carbon dioxide (P4_2/mnm), at 1.5 GPa by PET-MAD-S 1.6+D3(BJ) (machine-learned potential) -> incompressibility 19 GPa [experiment: CO2 (Pa-3) at ambient pressure: bulk modulus 6.35 GPa (150 K, adiabatic)]
Ti2SiC (P63/mmc) by r2SCAN (remark: metallic, and in good metals electrons carry most of the heat) -> electronic thermal conductivity from the Wiedemann–Franz law at 300 K 42 W m⁻¹ K⁻¹, B/G ratio 1.37, vl 8.88 km s⁻¹, transverse speed of sound 5.40 km s⁻¹, mean sound speed 5.97 km s⁻¹, ΘD 759 K, minimum lattice thermal conductivity κ_min 2.0 W m⁻¹ K⁻¹
CaCoCl4 (Cmcm) by r2SCAN+U+rVV10 -> energy above the ground-state hull 70 meV per atom, volumetric mass density 2.59 g/cm^3
ZrTa4Nb5 (P4/mmm), (101) surface plane, terminated by TaNb over TaNb and ZrNb by r2SCAN -> work function 3.74 eV
Zr2As (I4/mmm) by r2SCAN -> interband contribution to ε2 at 3 eV 11, interband contribution to ε2 at 5 eV 11
ZrB2C (R-3m) by PBEsol -> heat of formation -0.42 eV per atom
Mg3Zn2Ga9 (Immm) by r2SCAN -> L* 90, CIELAB a* (+ red, − green) -1, colour coordinate b* -1, chroma in the CIE L*a*b* colour space 1
Ti13Ni2 (P-1) by r2SCAN -> principal component of the electric field gradient at the nickel site -3.60 ×10²¹ V/m², EFG asymmetry (Ni) 0.40, Ni NQCC (absolute value) 14.1 MHz, highest nuclear quadrupole resonance frequency of nickel 7.23 MHz